According to r2SCAN + SOC, holes in LiYbBi (Pnma) (remark: The undoped crystal's own electrons and holes change the coefficient by 10 μV/K or more up to 10²¹ per cm³ at 300 K, up to 10²¹ at 600 K and up to 10²¹ at 900 K, and the second set's often at heavier doping and lower temperature too. Those values, of which some even have their sign reversed, hang on the overlap, and on giving electrons and holes the same relaxation time. r2SCAN can close a real gap; The holes are so heavy that they may hop rather than move in bands, which the calculation assumes) has a Seebeck coefficient at 300 K (doping 1e+18 per cm³) of -71 μV/K, a Seebeck coefficient at 300 K (doping 1e+19 per cm³) of -72 μV/K, a Seebeck coefficient at 300 K (doping 1e+20 per cm³) of -73 μV/K and a Seebeck coefficient at 300 K (doping 1e+21 per cm³) of -83 μV/K.
According to HSE06 + SOC, n-type carriers in CaC2-type BaO2 has a Seebeck coefficient at 300 K (doping 1e+18 per cm³) of -438 μV/K, a Seebeck coefficient at 300 K (doping 1e+19 per cm³) of -244 μV/K and a Seebeck coefficient at 300 K (doping 1e+20 per cm³) of -86 μV/K.
At the hybrid DFT (HSE06) level, hole transport in NaCl-type HoP shows a Seebeck coefficient at 300 K (doping 1e+18 per cm³) of -5 μV/K, a Seebeck coefficient at 300 K (doping 1e+19 per cm³) of -5 μV/K, a Seebeck coefficient at 300 K (doping 1e+20 per cm³) of -3 μV/K and a Seebeck coefficient at 300 K (doping 1e+21 per cm³) of 16 μV/K.
According to r2SCAN + SOC, hole transport in RbSb2Se4 (P-1) (remark: The undoped crystal's own electrons and holes change the coefficient by 10 μV/K or more up to 10¹⁸ per cm³ at 900 K, and the second set's often at heavier doping and lower temperature too. Those values hang on the gap, and on giving electrons and holes the same relaxation time. r2SCAN usually makes a gap too narrow. HSE06 gives these bands a gap of 1.56 eV) has a Seebeck coefficient at 300 K (doping 1e+18 per cm³) of 540 μV/K, a Seebeck coefficient at 300 K (doping 1e+19 per cm³) of 342 μV/K, a Seebeck coefficient at 300 K (doping 1e+20 per cm³) of 154 μV/K and a Seebeck coefficient at 300 K (doping 1e+21 per cm³) of 41 μV/K.
According to HSE06 + SOC, hole transport in Hf2Ni2AlSb (I-42d) has a Seebeck coefficient at 300 K (doping 1e+18 per cm³) of 622 μV/K, a Seebeck coefficient at 300 K (doping 1e+19 per cm³) of 425 μV/K, a Seebeck coefficient at 300 K (doping 1e+20 per cm³) of 239 μV/K and a Seebeck coefficient at 300 K (doping 1e+21 per cm³) of 90 μV/K.
According to r2SCAN + SOC, hole transport in Sr3In2P4 (Pnnm) (remark: The undoped crystal's own electrons and holes change the coefficient by 10 μV/K or more up to 10¹⁸ per cm³ at 900 K, and the second set's often at heavier doping and lower temperature too. Those values hang on the gap, and on giving electrons and holes the same relaxation time. r2SCAN usually makes a gap too narrow. HSE06 gives these bands a gap of 1.33 eV) has a Seebeck coefficient at 300 K (doping 1e+18 per cm³) of 445 μV/K, a Seebeck coefficient at 300 K (doping 1e+19 per cm³) of 255 μV/K, a Seebeck coefficient at 300 K (doping 1e+20 per cm³) of 114 μV/K and a Seebeck coefficient at 300 K (doping 1e+21 per cm³) of 44 μV/K.
According to r2SCAN + SOC, hole transport in NaInSe2 (R-3m) has a Seebeck coefficient at 300 K (doping 1e+18 per cm³) of 674 μV/K, a Seebeck coefficient at 300 K (doping 1e+19 per cm³) of 476 μV/K, a Seebeck coefficient at 300 K (doping 1e+20 per cm³) of 283 μV/K and a Seebeck coefficient at 300 K (doping 1e+21 per cm³) of 102 μV/K.
At the HSE06 + SOC level, holes in Sr2PtO3 (Immm) shows a Seebeck coefficient at 300 K (doping 1e+18 per cm³) of 716 μV/K, a Seebeck coefficient at 300 K (doping 1e+19 per cm³) of 518 μV/K, a Seebeck coefficient at 300 K (doping 1e+20 per cm³) of 321 μV/K and a Seebeck coefficient at 300 K (doping 1e+21 per cm³) of 132 μV/K.
According to HSE06 + SOC, n-type carriers in Cs2AgBiCl6 double perovskite (Fm-3m) has a Seebeck coefficient at 300 K (doping 1e+18 per cm³) of -533 μV/K, a Seebeck coefficient at 300 K (doping 1e+19 per cm³) of -342 μV/K, a Seebeck coefficient at 300 K (doping 1e+20 per cm³) of -180 μV/K and a Seebeck coefficient at 300 K (doping 1e+21 per cm³) of -51 μV/K.
According to HSE06 + SOC, hole transport in PbSbF7 (P-1) has a Seebeck coefficient at 300 K (doping 1e+18 per cm³) of 668 μV/K, a Seebeck coefficient at 300 K (doping 1e+19 per cm³) of 470 μV/K, a Seebeck coefficient at 300 K (doping 1e+20 per cm³) of 277 μV/K and a Seebeck coefficient at 300 K (doping 1e+21 per cm³) of 108 μV/K.
At the HSE06 + SOC level, n-type carriers in Zr3Pd4Bi2Sb2 (I-42m) shows a Seebeck coefficient at 300 K (doping 1e+18 per cm³) of -452 μV/K, a Seebeck coefficient at 300 K (doping 1e+19 per cm³) of -268 μV/K, a Seebeck coefficient at 300 K (doping 1e+20 per cm³) of -147 μV/K and a Seebeck coefficient at 300 K (doping 1e+21 per cm³) of -52 μV/K.
According to HSE06 + SOC, n-type carriers in BeGeSb2 (I-42d) has a Seebeck coefficient at 300 K (doping 1e+18 per cm³) of -394 μV/K, a Seebeck coefficient at 300 K (doping 1e+19 per cm³) of -206 μV/K, a Seebeck coefficient at 300 K (doping 1e+20 per cm³) of -71 μV/K and a Seebeck coefficient at 300 K (doping 1e+21 per cm³) of -35 μV/K.
According to HSE06 + SOC, holes in Ba2ZnS3 (Pnma) has a Seebeck coefficient at 300 K (doping 1e+18 per cm³) of 528 μV/K, a Seebeck coefficient at 300 K (doping 1e+19 per cm³) of 333 μV/K and a Seebeck coefficient at 300 K (doping 1e+20 per cm³) of 166 μV/K.
At the HSE06 + SOC level, hole transport in Li2O2 (C2/m) shows a Seebeck coefficient at 300 K (doping 1e+18 per cm³) of 679 μV/K, a Seebeck coefficient at 300 K (doping 1e+19 per cm³) of 481 μV/K, a Seebeck coefficient at 300 K (doping 1e+20 per cm³) of 287 μV/K and a Seebeck coefficient at 300 K (doping 1e+21 per cm³) of 130 μV/K.
At the r2SCAN + SOC level, holes in CuInSiTe4 (I-4) (remark: The undoped crystal's own electrons and holes change the coefficient by 10 μV/K or more up to 10¹⁸ per cm³ at 900 K, and the second set's often at heavier doping and lower temperature too. Those values hang on the gap, and on giving electrons and holes the same relaxation time. r2SCAN usually makes a gap too narrow. HSE06 gives these bands a gap of 1.51 eV) shows a Seebeck coefficient at 300 K (doping 1e+18 per cm³) of 360 μV/K, a Seebeck coefficient at 300 K (doping 1e+19 per cm³) of 190 μV/K, a Seebeck coefficient at 300 K (doping 1e+20 per cm³) of 111 μV/K and a Seebeck coefficient at 300 K (doping 1e+21 per cm³) of 60 μV/K.
At the r2SCAN + SOC level, electrons in Rb3PdF5 (P4/mbm) (remark: The electrons are so heavy that they may hop rather than move in bands, which the calculation assumes) shows a Seebeck coefficient at 300 K (doping 1e+18 per cm³) of -798 μV/K, a Seebeck coefficient at 300 K (doping 1e+19 per cm³) of -600 μV/K, a Seebeck coefficient at 300 K (doping 1e+20 per cm³) of -401 μV/K and a Seebeck coefficient at 300 K (doping 1e+21 per cm³) of -196 μV/K.
According to r2SCAN + SOC, n-type carriers in SrGaPO (P63mc) has a Seebeck coefficient at 300 K (doping 1e+18 per cm³) of -534 μV/K, a Seebeck coefficient at 300 K (doping 1e+19 per cm³) of -338 μV/K, a Seebeck coefficient at 300 K (doping 1e+20 per cm³) of -160 μV/K and a Seebeck coefficient at 300 K (doping 1e+21 per cm³) of -43 μV/K.
According to HSE06 + SOC, hole transport in ZrTi2N4 (Cmcm) has a Seebeck coefficient at 300 K (doping 1e+18 per cm³) of -3 μV/K, a Seebeck coefficient at 300 K (doping 1e+19 per cm³) of -2 μV/K, a Seebeck coefficient at 300 K (doping 1e+20 per cm³) of 12 μV/K and a Seebeck coefficient at 300 K (doping 1e+21 per cm³) of 28 μV/K.
According to HSE06 + SOC, holes in MgCd4Te5 (R3m) has a Seebeck coefficient at 300 K (doping 1e+18 per cm³) of 435 μV/K, a Seebeck coefficient at 300 K (doping 1e+19 per cm³) of 246 μV/K and a Seebeck coefficient at 300 K (doping 1e+20 per cm³) of 92 μV/K.
According to HSE06 + SOC, n-type carriers in B1 LaSb has a Seebeck coefficient at 300 K (doping 1e+18 per cm³) of -11 μV/K, a Seebeck coefficient at 300 K (doping 1e+19 per cm³) of -11 μV/K, a Seebeck coefficient at 300 K (doping 1e+20 per cm³) of -13 μV/K and a Seebeck coefficient at 300 K (doping 1e+21 per cm³) of -17 μV/K.
At the HSE06 + SOC level, n-type carriers in In2O3 (Pnma) shows a Seebeck coefficient at 300 K (doping 1e+18 per cm³) of -266 μV/K, a Seebeck coefficient at 300 K (doping 1e+19 per cm³) of -101 μV/K and a Seebeck coefficient at 300 K (doping 1e+20 per cm³) of -26 μV/K.
According to HSE06 + SOC, electrons in Ba3Ge6O12N2 (P-3) has a Seebeck coefficient at 300 K (doping 1e+18 per cm³) of -378 μV/K, a Seebeck coefficient at 300 K (doping 1e+19 per cm³) of -190 μV/K and a Seebeck coefficient at 300 K (doping 1e+20 per cm³) of -57 μV/K.
According to HSE06 + SOC, n-type carriers in Sb2S3 (P-1) has a Seebeck coefficient at 300 K (doping 1e+18 per cm³) of -459 μV/K, a Seebeck coefficient at 300 K (doping 1e+19 per cm³) of -264 μV/K, a Seebeck coefficient at 300 K (doping 1e+20 per cm³) of -102 μV/K and a Seebeck coefficient at 300 K (doping 1e+21 per cm³) of -30 μV/K.
At the HSE06 + SOC level, hole transport in AgNbTeO6 (P-31c) shows a Seebeck coefficient at 300 K (doping 1e+18 per cm³) of 664 μV/K, a Seebeck coefficient at 300 K (doping 1e+19 per cm³) of 467 μV/K, a Seebeck coefficient at 300 K (doping 1e+20 per cm³) of 273 μV/K and a Seebeck coefficient at 300 K (doping 1e+21 per cm³) of 113 μV/K.
At the r2SCAN + SOC level, electrons in KMgCl3 (P4/mbm) shows a Seebeck coefficient at 300 K (doping 1e+18 per cm³) of -381 μV/K, a Seebeck coefficient at 300 K (doping 1e+19 per cm³) of -193 μV/K and a Seebeck coefficient at 300 K (doping 1e+20 per cm³) of -59 μV/K.
According to HSE06 + SOC, hole transport in Ca6Te5Se (C2/m) has a Seebeck coefficient at 300 K (doping 1e+18 per cm³) of 451 μV/K, a Seebeck coefficient at 300 K (doping 1e+19 per cm³) of 257 μV/K, a Seebeck coefficient at 300 K (doping 1e+20 per cm³) of 95 μV/K and a Seebeck coefficient at 300 K (doping 1e+21 per cm³) of 24 μV/K.
According to r2SCAN + SOC, holes in MgZnO2 (Pna21) has a Seebeck coefficient at 300 K (doping 1e+18 per cm³) of 737 μV/K, a Seebeck coefficient at 300 K (doping 1e+19 per cm³) of 539 μV/K, a Seebeck coefficient at 300 K (doping 1e+20 per cm³) of 344 μV/K and a Seebeck coefficient at 300 K (doping 1e+21 per cm³) of 164 μV/K.
At the r2SCAN + SOC level, hole transport in ordered InAs0.5P0.5 (I-42d) (remark: The undoped crystal's own electrons and holes change the coefficient by 10 μV/K or more up to 10¹⁸ per cm³ at 600 K and up to 10¹⁹ at 900 K, and the second set's often at heavier doping and lower temperature too. Those values hang on the gap, and on giving electrons and holes the same relaxation time. r2SCAN usually makes a gap too narrow. HSE06 gives these bands a gap of 0.88 eV) shows a Seebeck coefficient at 300 K (doping 1e+18 per cm³) of 467 μV/K, a Seebeck coefficient at 300 K (doping 1e+19 per cm³) of 275 μV/K, a Seebeck coefficient at 300 K (doping 1e+20 per cm³) of 120 μV/K and a Seebeck coefficient at 300 K (doping 1e+21 per cm³) of 45 μV/K.
According to HSE06 + SOC, holes in K2SiP2 (Ibam) has a Seebeck coefficient at 300 K (doping 1e+18 per cm³) of 571 μV/K, a Seebeck coefficient at 300 K (doping 1e+19 per cm³) of 374 μV/K, a Seebeck coefficient at 300 K (doping 1e+20 per cm³) of 192 μV/K and a Seebeck coefficient at 300 K (doping 1e+21 per cm³) of 60 μV/K.
According to r2SCAN + SOC, n-type carriers in double perovskite Cs2NaHoCl6 has a Seebeck coefficient at 300 K (doping 1e+18 per cm³) of -614 μV/K, a Seebeck coefficient at 300 K (doping 1e+19 per cm³) of -417 μV/K, a Seebeck coefficient at 300 K (doping 1e+20 per cm³) of -228 μV/K and a Seebeck coefficient at 300 K (doping 1e+21 per cm³) of -89 μV/K.
At the HSE06 + SOC level, hole transport in pyrochlore Lu2Ti2O7 (Fd-3m) shows a Seebeck coefficient at 300 K (doping 1e+18 per cm³) of 692 μV/K, a Seebeck coefficient at 300 K (doping 1e+19 per cm³) of 494 μV/K, a Seebeck coefficient at 300 K (doping 1e+20 per cm³) of 298 μV/K and a Seebeck coefficient at 300 K (doping 1e+21 per cm³) of 127 μV/K.
According to HSE06 + SOC, hole transport in Ba2MgS3 (Pnma) has a Seebeck coefficient at 300 K (doping 1e+18 per cm³) of 530 μV/K, a Seebeck coefficient at 300 K (doping 1e+19 per cm³) of 335 μV/K, a Seebeck coefficient at 300 K (doping 1e+20 per cm³) of 164 μV/K and a Seebeck coefficient at 300 K (doping 1e+21 per cm³) of 55 μV/K.